[r²SCAN] AlZn11Y [#12]: lowest principal value of ρ_e-ph at 300 K from r2SCAN with any correction for spin-orbit interaction = 10.35 uOhm cm